cubic titanium in Im-3m; MACE-MPA-0 (machine-learned potential); conventional cell volume: 33.98 Å³; number of atoms in the cell: 2; volume per atom: 16.99 Å³
trigonal Mo2CrRuN4 in P-3m1; PBEsol; conventional cell volume (Z = 1): 74.55 Å³; volume per atom: 9.319 Å³
orthorhombic HgAuUTe3 in Cmcm; r²SCAN+rVV10; conventional cell volume: 696.5 Å³; number of atoms in the cell: 24; volume per atom: 29.02 Å³
tetragonal V2Pt9Au in P4/mmm; r²SCAN; conventional cell volume (Z = 1): 181.3 Å³; volume per atom: 15.11 Å³
tetragonal V3Ag2 in I4/mmm; PET-OMat-S (machine-learned potential); conventional cell volume: 152.9 Å³; number of formula units Z: 2
C15 Laves phase CeIr2; PBEsol; conventional cell volume: 426.5 Å³; number of atoms in the cell: 24
tetragonal lanthanum tantalate in I4_1/a; vdW-DF2; conventional cell volume (24 atoms): 368.1 Å³
triclinic KMg(SO4)2 in P-1; r²SCAN; conventional cell volume (12 atoms): 163.4 Å³
tetragonal VCo2Ga3 in P4/mmm; r²SCAN; conventional cell volume (Z = 1): 73.67 Å³
monoclinic strontium orthostannate in P2_1/m; revPBE0; conventional cell volume (Z = 2): 259.0 Å³
wurtzite aluminum antimonide in P6_3mc; PET-OMAD-S+D3(BJ) (machine-learned potential); conventional cell volume (4 atoms): 112.6 Å³; volume per atom: 28.16 Å³
In5AlAs6 in Pm; PET-MAD-S 1.6 (machine-learned potential); conventional cell volume (12 atoms): 328.8 Å³
Ga2S3 in Cm; MACE-MPA-0 (machine-learned potential); conventional cell volume: 503.7 Å³; number of atoms in the cell: 20; volume per atom: 25.18 Å³
K3BO3 in P63/m; PBEsol; conventional cell volume: 323.3 Å³; number of atoms in the cell: 14
rhombohedral CuAlPI in R3m; HSE06+D3; conventional cell volume (hexagonal axes, 12 atoms): 272.4 Å³; volume per atom: 22.70 Å³
InBPSb in R3m; MACE-MPA-0 (machine-learned potential); conventional cell volume (hexagonal axes, Z = 3): 267.9 Å³
AlAsTe3 in P21/m; vdW-DF3-opt2; conventional cell volume (Z = 2): 314.9 Å³
Ga2Sb2Te5 in P3m1; r²SCAN+rVV10; conventional cell volume (Z = 1): 287.6 Å³
orthorhombic CoAgSi2 in Pmn2_1; PBE; conventional cell volume (8 atoms): 121.9 Å³
hexagonal lithium iodide in P6_3/mmc; LDA; conventional cell volume (4 atoms): 116.2 Å³; volume per atom: 29.05 Å³
tetragonal Na4OI2 in I4/mmm; MS-PBEl; conventional cell volume: 366.4 Å³; number of atoms in the cell: 14
monoclinic Sn3Ge2SiN8 in Pm; r²SCAN; conventional cell volume: 197.4 Å³; number of atoms in the cell: 14
monoclinic SrNiPdBi2 in P2_1/m; r²SCAN+rVV10; conventional cell volume: 235.3 Å³; number of atoms in the cell: 10
rhombohedral SmAgO2 in R-3m; PBEsol; conventional cell volume (hexagonal axes): 205.3 Å³; number of atoms in the cell: 12
rhombohedral NiTi3S6 in R-3; r²SCAN; conventional cell volume (hexagonal axes): 515.4 Å³; number of atoms in the cell: 30
Sc2GeC in P63/mmc; r²SCAN; conventional cell volume (8 atoms): 133.2 Å³
In3GaP2Sb2 in Cm; r²SCAN; conventional cell volume: 459.7 Å³; number of formula units Z: 2; volume per atom: 28.73 Å³
tetragonal B2NAs in I-42d; PET-MAD-S 1.6 (machine-learned potential); conventional cell volume (Z = 4): 149.3 Å³
hexagonal iron palladium in P-6m2; PBE; conventional cell volume: 27.81 Å³; number of formula units Z: 1
hexagonal Cu6InGa in P-6m2; SCAN+rVV10; conventional cell volume: 101.1 Å³; number of formula units Z: 1
W2Mo2S7Se in Pm; GFN1-xTB (tight binding); conventional cell volume: 210.3 Å³; number of formula units Z: 1
orthorhombic Sc2AsSe in Pmmn; PBEsol; conventional cell volume: 158.2 Å³; number of atoms in the cell: 8